Computed values

TiRh4 [I4/m] was studied in DFT-r2SCAN, where its Drude plasma energy ħΩ_p equals 3.83 eV, its root-mean-square Fermi velocity equals 3.45 ×10⁵ m/s, its ρ0λ product equals 13.0 ×10⁻¹⁶ Ω m², its smallest principal plasma frequency equals 3.77 eV, its maximum plasma frequency equals 3.85 eV and its ρ0λ along the best axis equals 12.9 ×10⁻¹⁶ Ω m². Within DFT-PBEsol, BaSe₃W [Pm-3m] (remark: without LO-TO splitting) is found to have a maximum zone-center phonon frequency (no LO-TO splitting) of 234 1/cm. Within DFT-r2SCAN, CrHf₃Pt₁₂ [P4/mmm] is found to have a shortest Hf–Pt bond length of 2.78 angstrom, a shortest Cr–Pt bond length of 2.79 angstrom and a distance between nearest platinum atoms of 2.79 angstrom. BaMgGeS4 [Fdd2] was studied in r2SCAN+rVV10, where its K0 equals 38 GPa. Within DFT-r2SCAN, a dilute solid solution of arsenic in Ru₇Ta [P-6m2] (remark: it replaces Ru) is found to have a dissolution energy at saturation of 0.86 eV and a volume change of the host lattice of 1.2 Å³ per solute atom. Within r2SCAN+U and HSE06, orthorhombic terbium orthochromite is found to have a high-frequency dielectric constant ε∞ of 4.65, an ε_ion of 11.0, a refractive index n of 2.16, a birefringence magnitude of 0.033, a normal-incidence reflectivity from ε∞ of 0.134 and an electronic dipole polarizability of 7.21 Å³ per formula unit. CaLa₂O₄ [Pnma] was studied in DFT-r2SCAN, where its 5d-projected electron count per La site in the occupied bands equals 1.2, its DOS-weighted average of E − E_VBM over occupied La 5d states equals -1.97 eV, its 4f-projected electron count per La site in the occupied bands equals 0.2, its DOS-weighted average of E − E_VBM over occupied La 4f states equals -1.09 eV, its 2p-projected electron count per O site in the occupied bands equals 4.9 and its DOS-weighted average of E − E_VBM over occupied O 2p states equals -1.39 eV. Within SG4, CsO₄Rb₂Tc [I-42m] is found to have an electron effective mass of 1.18 m_e. BaCo₆Ni₇O₁₈ [P-1] was studied in r2SCAN+U, where its maximum local magnetic moment equals 1.67 Bohr magnetons, its saturation magnetisation μ_0M_s equals 0.00 T and its ferromagnetic stabilization energy relative to the lowest competing magnetic order equals -31.6 meV per magnetic atom. Within DFT-r2SCAN, CdLi₂Sr₆ [Fmmm] is found to have a magnetic moment of 0.0 Bohr magnetons per atom. FeCo3Rh4Si4 [Pm] was studied in DFT-r2SCAN, where its ρ_calc equals 8.59 g/cm³, its E_hull (compound itself excluded from the hull) equals 113 meV/atom, its cohesion energy equals 5.47 eV/atom and its N(EF) equals 0.47 per eV per atom. Within r2SCAN+U, a (100) slab of Ti₃O₅ (trititanium pentaoxide) [P2/c] (terminated by half a plane of O, with O and Ti beneath, from the bulk band edges) is found to have a surface electron affinity of 3.6 eV. Within DFT-r2SCAN, AsNiTi [Pnma] is found to have a volume of 14 Å3/atom. Within DFT-r2SCAN, Zr5B2Te [I4/mcm] is found to have a partial DOS of Zr 4d states at EF per eV and Zr atom of 1.05, a partial DOS of B 2p states at EF per eV and B atom of 0.17, a partial DOS of Te 5s states at EF per eV and Te atom of 0.016 and a partial DOS of Te 5p states at EF per eV and Te atom of 0.067. N (elemental nitrogen) [Immm] (at 4.5 GPa) was studied in LAK (remark: doubtful), where its hole effective mass (harmonic mean over directions) equals 3.106 m_e. Within r2SCAN+rVV10, F₂H₅N₂Sc [P2₁/c] is found to have a conduction-band effective mass 15° off the bc-plane normal of 7.0 m_e, a me* along b of 11 m_e and an electron effective mass along a direction 15° from [001] of 18 m_e. Al₄GdIn₂Y [P4/mmm] was studied in DFT-r2SCAN, where its polycrystalline shear wave velocity equals 3.143 km s⁻¹ and its Debye temperature from elastic constants equals 373.8 K. Within DFT-r2SCAN, AuFePd [I4mm] is found to have an average Bader charge of Fe of 0.71 e, an average Bader charge of Pd of -0.31 e and an average Bader charge of Au of -0.39 e. Within DFT-r2SCAN, Sr2PtAuIn4 [Amm2] is found to have an elastic shear modulus of 27.6 GPa, an elastic modulus (E) of 70.7 GPa, a Poisson's ratio ν of 0.28, a ρ_calc of 8.47 g/cm³, a bulk modulus under hydrostatic loading of 50.9 GPa and an elastic anisotropy index Aᵁ of 0.88. ordered Mg₀.₃₇₅Cd₀.₂₅Zn₀.₃₇₅O [Cm] was studied in r2SCAN+rVV10, where its electron effective mass equals 0.26 m_e. Within r2SCAN with HSE06 band edges, a Cl substitutional on O (Cl_O) in ordered Mg₀.₇₅Zn₀.₂₅O [Pmmm] (defect at 2s (0.5, 0, 0.24), synthesis conditions under which it forms most readily) is found to have a defect formation energy of the +1 charge state for EF at the valence band edge of 0.12 eV and a defect formation energy of the 0 charge state for EF at the valence band edge of 4.97 eV. Li3MnPu2Se6 [C2/m] was studied in DFT-r2SCAN, where its shortest Mn–Se bond length equals 2.74 angstrom, its shortest Li–Se bond length equals 2.78 angstrom and its shortest Pu–Se bond length equals 2.86 angstrom. Within DFT-r2SCAN, AlNb₆Te [Pm-3] is found to have a ħω_p (intraband, unscreened) of 2.94 eV, a lowest volume plasmon energy Ep of 20.14 eV, a solar absorptivity of the opaque material of 38 %, a light transmittance τv of a 10 nm layer of 17 % and an absorptive part ε2 of the interband dielectric function averaged from 800 to 2500 nm of 55. As₄Cs₂Mg₃Sn [Cm] was studied in r2SCAN+rVV10, where its elastic stiffness constant C11 equals 59.4 GPa, its elastic stiffness constant C12 equals 21.8 GPa, its elastic stiffness constant C13 equals 13.5 GPa, its elastic stiffness constant C22 equals 70.5 GPa, its elastic stiffness constant C23 equals 19.1 GPa and its elastic stiffness constant C33 equals 73.0 GPa.